{"formula": "Ba12Pt5Ag", "sg": "C2/m", "xc": "r²SCAN+rVV10", "energy above hull [meV/atom]": 14, "cohesive energy [eV/atom]": 3.94, "states at Fermi level [per eV per atom]": 0.55, "unenhanced Sommerfeld coefficient [mJ/(mol K²)]": 23.2, "density [g/cm³]": 5.55, "formation energy with spin-orbit coupling [eV/atom]": -0.536}
{"formula": "Ga₅Ba₆O", "sg": "R-3c", "xc": "r2SCAN", "vibrational entropy (50 K) [J/(mol K)]": 104, "vibrational entropy (100 K) [J/(mol K)]": 248, "vibrational entropy (200 K) [J/(mol K)]": 434, "vibrational entropy (298 K) [J/(mol K)]": 550, "vibrational entropy (600 K) [J/(mol K)]": 756, "vibrational entropy (1000 K) [J/(mol K)]": 908}
{"formula": "Sr10FeRu4O20", "sg": "I4/m", "xc": "r²SCAN+U", "energy above hull [meV/atom]": 0.0, "states at Fermi level [per eV per atom]": 0.10, "unenhanced Sommerfeld coefficient [mJ/(mol K²)]": 8.1, "density [g/cm³]": 5.72}
{"formula": "Ag₃PtLa₄", "sg": "Pmm2", "xc": "r2SCAN", "energy above hull [meV/atom]": 19, "cohesive energy [eV/atom]": 4.26, "states at Fermi level [per eV per atom]": 0.88, "unenhanced Sommerfeld coefficient [mJ/(mol K²)]": 16.56, "density [g/cm³]": 8.00, "formation energy with spin-orbit coupling [eV/atom]": -0.506}
{"formula": "CaAgAu4", "sg": "F-43m", "xc": "r2SCAN", "energy above hull [meV/atom]": 12, "cohesive energy [eV/atom]": 3.54, "states at Fermi level [per eV per atom]": 0.29, "unenhanced Sommerfeld coefficient [mJ/(mol K²)]": 4.08, "density [g/cm³]": 13.08, "formation energy with spin-orbit coupling [eV/atom]": -0.447}
{"formula": "Cu₂LiSi", "sg": "Fm-3m", "xc": "PET-OMAD-S (machine-learned potential)", "lowest optical phonon at the zone centre (negative if imaginary) [cm⁻¹]": 130.9, "mean linear thermal expansion coefficient at 300 K [10⁻⁶/K]": 19.83, "mean Grüneisen parameter at 300 K": 2.036, "heat capacity at constant pressure at 300 K [J/(mol K)]": 90.52, "entropy at 298.15 K [J/(mol K)]": 111.12}
{"formula": "Ga₂NiCo", "sg": "P4/mmm", "case": "1 + 1 superlattice", "xc": "PBEsol+DMFT", "electronic heat capacity coefficient γ [mJ/(mol K²)]": 6.140}
{"formula": "Ca₆Se₅S", "sg": "C2/m", "xc": "r²SCAN+rVV10", "isochoric heat capacity (50 K) [J/(mol K)]": 79, "isochoric heat capacity (100 K) [J/(mol K)]": 193, "isochoric heat capacity (200 K) [J/(mol K)]": 265, "isochoric heat capacity (298 K) [J/(mol K)]": 283, "isochoric heat capacity (600 K) [J/(mol K)]": 295, "isochoric heat capacity (1000 K) [J/(mol K)]": 298}